Calculated properties

Formula & Space group & Case & Theory & 248 nm extinction ratio as a wire-grid polarizer [dB] & 248 nm transmittance as a wire-grid polarizer [%] \\
\hline
GaFeMn$_{4}$ & Amm2 & gap: HSE06, wavelength: 248, period: 100, width: 30, height: 150 & Meep, on r2SCAN & 26.9 & 47 \\
Ru$_{2}$Ba$_{3}$O$_{7}$ & I4/mmm & - & Meep, on r2SCAN & 16.3 & 58 \\
PdCuO$_{3}$ & P-1 & - & Meep, on r2SCAN+U with the gap of HSE06 & 34.6 & 45 \\